Compound	Symmetry	Case	observed	Theory	Remark	Result
Fm-3m ScAs(100) on I41md TaP(001)	-	-	-	r2SCAN+rVV10	-	shortest film–substrate distance 2.55 Å; contact potential -0.205 eV
BaPdGe2	R-3m	-	-	DFT-r2SCAN	-	ΔH_f -0.66 eV atom⁻¹
In2TeSe	R3m	-	-	r2SCAN+rVV10	-	mass per unit volume 5.56 g cm⁻³; energy above the convex hull of competing phases 19 meV atom⁻¹; atomization energy per atom 3.15 eV atom⁻¹
Mn2(SO4)(OH)2	C2/c	at 300 K	-	r2SCAN+U	-	frequency at 50% cumulative lattice thermal conductivity for 100 nm grains 66 cm-1; frequency at 90% cumulative lattice thermal conductivity for 100 nm grains 188 cm-1
BiCu3S3	P212121	-	density 6.19 g/cm³ (wittichenite)	DFT-r2SCAN	-	shear modulus 14.3 GPa; E-modulus 38.6 GPa; Poisson's ratio 0.35; mass per unit volume 6.12 g cm⁻³; bulk modulus B 37.6 GPa; A^U 2.5
RbTl2RhBr6	P21/c	-	-	r2SCAN+rVV10	-	band center ε_4d − E_VBM of occupied Rh states -2.09 eV; Br 4p orbital occupancy per atom 5.3; band center ε_4p − E_VBM of occupied Br states -2.20 eV
indium telluride chloride	P21/c	(110)-oriented surface, top layer Cl, then TeCl, from the bulk band edges	-	r2SCAN+rVV10	-	surface EA 4.61 eV
orthorhombic VIr	-	-	-	revTPSS	-	ΔH_f -0.52 eV atom⁻¹
NiAlTeO6	P42nm	-	-	DFT-HSE06	-	magnitude of the largest Ni magnetic moment within atomic spheres 0.91 μB
CaMg2Sb2	P-3m1	-	-	HSE06 + spin-orbit coupling	-	conductivity-to-relaxation-time ratio (undoped, a direction, 600 K) 9.9e-05 ×10¹⁸ per Ω m s; conductivity-to-relaxation-time ratio (undoped, a direction, 900 K) 0.0080 ×10¹⁸ per Ω m s; intrinsic c-axis conductivity per unit relaxation time (σ_c/τ) at T = 600 K 8.2e-05 ×10¹⁸ per Ω m s; intrinsic c-axis conductivity per unit relaxation time (σ_c/τ) at T = 900 K 0.0056 ×10¹⁸ per Ω m s
CaZr2Pt2	I4/mmm	-	-	DFT-r2SCAN	-	mean Bader charge on calcium atoms 1.39 e; mean Bader charge on zirconium atoms 1.50 e; mean Bader charge on platinum atoms -2.20 e
CaLaMg2Au4	R-3m	-	-	DFT-r2SCAN	-	Ca-3d N(E_F) per eV per Ca atom 0.45; La-5d N(E_F) per eV per La atom 1.15; La-4f N(E_F) per eV per La atom 0.12; Au-5d N(E_F) per eV per Au atom 0.049
Sr3Sb2O8	R-3m	-1% biaxial strain in the (0001) plane	-	DFT-PBEsol	-	strain energy 1.351 meV atom⁻¹; average in-plane stress (tensile positive) -1.182 GPa
silver diphosphide	P21/c	(001)-oriented surface, top layer P, then Ag, from the bulk band edges	-	DFT-r2SCAN	-	surface IP 4.79 eV
Sr3IrC4	C2/m	-	-	DFT-r2SCAN	-	CIE L* 64; CIELAB a* (+ red, − green) -1; CIELAB b* (+ yellow, − blue) -1; chroma (C*_ab) 1
TiNiAl	Amm2	-	-	DFT-r2SCAN	-	mean atomic volume 13.8 Å³/atom
Sr2Ag4Zn3Sn	P-4m2	-	-	DFT-r2SCAN	-	shear modulus 16.2 GPa; E-modulus 44.5 GPa; Poisson's ratio 0.37; mass per unit volume 6.80 g cm⁻³; bulk modulus B 58.1 GPa; A^U 0.85
MgTiNi2Sb2	I-42d	holes	-	HSE06 + spin-orbit coupling	-	maximum PF/τ at 300 K with a Seebeck coefficient of at least 100 μV/K in magnitude 6.3 ×10¹⁰ W/(m K² s)
Hf2SbTe2	P21/m	-	-	r2SCAN+rVV10	-	Hf-5d N(E_F) per eV per Hf atom 0.93; Sb-5s N(E_F) per eV per Sb atom 0.009; Sb-5p N(E_F) per eV per Sb atom 0.18; Te-5s N(E_F) per eV per Te atom 0.006; Te-5p N(E_F) per eV per Te atom 0.15
ordered Ba0.5Ca0.5As	P-6m2	at 300 K	-	r2SCAN+rVV10	-	median phonon MFP for thermal transport 33 nm; median v_g (heat carriers) 2.1 km/s; median relaxation time of heat-carrying phonons 14 ps
Ga2AlPS3	Cm	-	-	DFT (LDA)	-	calculated minimum direct band gap 1.022 eV
CePdSb	P63/mmc	-	-	DFT-r2SCAN	-	mean atomic volume 24.9 Å³/atom
trigonal antimony triiodide	-	-	highest zone-centre phonon 177 cm⁻¹ (powder, Au mode, dispersed in Nujol, infrared absorption)	r2SCAN+rVV10	without LO-TO splitting	maximum zone-center phonon frequency (no LO-TO splitting) 166 cm-1
Ba2Mn2Bi2O	P63/mmc	at 300 K	-	r2SCAN+rVV10	-	frequency at 50% cumulative lattice thermal conductivity for 100 nm grains 51 cm-1; frequency at 90% cumulative lattice thermal conductivity for 100 nm grains 77 cm-1
InGa2Sn	Cmcm	-	-	DFT-r2SCAN	-	zz component of the In electric-field-gradient tensor in its principal axis system -3.46 ×10²¹ V/m²; electric field gradient asymmetry η at the indium nucleus 0.54; magnitude of e²qQ/h at the In site 64.6 MHz; position of the highest-frequency peak in the indium NQR spectrum 10.5 MHz; zz component of the Ga electric-field-gradient tensor in its principal axis system -2.37 ×10²¹ V/m²; electric field gradient asymmetry η at the gallium nucleus 0.34
ordered Mg0.2Cd0.8Te	I-4m2	-	-	r2SCAN+rVV10	-	zz component of the Mg electric-field-gradient tensor in its principal axis system 0.143 ×10²¹ V/m²; electric field gradient asymmetry η at the magnesium nucleus 0.00; magnitude of e²qQ/h at the Mg site 0.690 MHz; position of the highest-frequency peak in the magnesium NQR spectrum 0.207 MHz
Bi2Cr3O8	P63mc	-	-	r2SCAN+U	-	logarithmic volume derivative of the magnetic moment 0.06
B1 cadmium(II) oxide	-	-	bulk modulus 148 GPa (monteponite, 298 K, isothermal, K' fixed at 4)	DFT-r2SCAN	-	compression modulus 150 GPa
RhPdO2	R-3m	-2% uniaxial strain along [11-20]	-	DFT-PBEsol	-	lowest ω_opt(Γ) (< 0 if imaginary) 143.8 cm-1
K2VI4Br2	C2/m	-	-	r2SCAN+U+rVV10 shifted to the HSE06 gap	-	calculated absorption onset energy minus bandgap 0.25 eV; energy at which direct absorption first reaches 10 per micrometre 1.45 eV; coefficient of direct absorption for 589 nm light 9.5 per μm; photovoltaic efficiency limit of a 0.5 μm film from direct optical transitions 26.6 %
D03 Fe3Co	-	-	-	DFT-r2SCAN	-	Fe-3d N(E_F) per eV per Fe atom 0.25; Co-3d N(E_F) per eV per Co atom 0.26
SrIrFe	Imma	-	-	DFT-PBEsol	without LO-TO splitting	maximum zone-center phonon frequency (no LO-TO splitting) 206 cm-1